PET-MAD-S 1.6 (machine-learned potential) predicts that CsKLiSb (space group P21/m) has a volume of the unit cell (Z = 2) of 310.5 Å³. PET-OMAD-S (machine-learned potential) gives B2NP (space group Pmn21) a volume of the unit cell (Z = 2) of 68.18 Å³. AM05 predicts that AgAl7 (space group C2/m) has a unit cell volume of 258.7 Å³ and a number of atoms in the cell of 16. revTPSS gives Cs-I a unit cell volume of 240.2 Å³ and a number of atoms in the cell of 2. revTPSS predicts that BaGe2Te3 (space group P-3m1) has a volume of the conventional unit cell of 183.9 Å³ and a number of atoms in the cell of 6. DFT-r2SCAN gives Ca2NiAl4Si2 (space group I4/mmm) a cell volume V (Z = 2) of 335.0 Å³. r2SCAN+U gives NaLaCoWO6 (space group P21) a cell volume V of 242.2 Å³ and a number of atoms in the cell of 20. DFT-r2SCAN predicts that MnFe2Ru (space group F-43m) has a conventional cell volume (Z = 4) of 205.6 Å³. r2SCAN+rVV10 predicts that CsLa3Pd2Te3 (space group P-3m1) has a volume of the unit cell of 606.8 Å³ and a number of formula units Z of 2. DFT-HSE06 predicts that BaSrCuAs2 (space group Cmc21) (remark: doubtful: this method may have relaxed the cell to another structure than the given one) has a volume of the conventional unit cell of 583.6 Å³ and a number of atoms in the cell of 20. PET-OMAD-S (machine-learned potential) gives HfSiP2 (space group Pm) a unit cell volume of 64.56 Å³ and a number of atoms in the cell of 4. r2SCAN+U gives CeAc(BO3)2 (space group C2/c) a cell volume V (40 atoms) of 536.0 Å³. r2SCAN+rVV10 predicts that ordered Ge0.5Si5.5C (space group R3m) has a unit cell volume (hexagonal axes) of 728.8 Å³ and a number of atoms in the cell of 42. EAM (force field) gives TiPd2 (space group I4/mmm) (remark: doubtful: it relaxed to a cell whose proportions differ from the given one's by over 8%) a unit cell volume of 97.61 Å³ and a number of atoms in the cell of 6. DFT-r2SCAN predicts that ZrAgAl2 (space group P4/mmm) has a unit-cell volume (Z = 1) of 70.60 Å³. PET-OMat-S (machine-learned potential) predicts that ordered Mg0.5Cd0.5S0.5Se0.25Te0.25 (space group Amm2) has a volume of the unit cell (16 atoms) of 447.9 Å³ and a volume per atom of 27.99 Å³. rev-vdW-DF2 predicts that InSeF (space group C2/m) has a unit-cell volume (12 atoms) of 261.0 Å³. SG4 gives AlGaSSe2 (space group P1) a conventional cell volume of 538.3 Å³ and a number of atoms in the cell of 20. SevenNet-l3i5+D3(BJ) (machine-learned potential) gives Sr2Y2O5 (space group P4/mmm) a unit-cell volume of 153.4 Å³ and a number of formula units Z of 1. DFT-PBEsol predicts that CaO2 (space group Pa-3) has a conventional cell volume of 157.1 Å³ and a number of atoms in the cell of 12. DFT-r2SCAN predicts that CaPtZn (space group Cmcm) has a cell volume (12 atoms) of 237.4 Å³. DFT-r2SCAN predicts that ordered Al1.5Ga0.5SiO5 (space group Cm) has a unit cell volume (32 atoms) of 301.1 Å³. DFT-PBE gives BaPbTi2O6 (space group P4mm) a unit cell volume of 142.7 Å³ and a number of atoms in the cell of 10. DFT-HSE06 gives La3SbBi2 (space group Immm) a cell volume (Z = 2) of 431.0 Å³.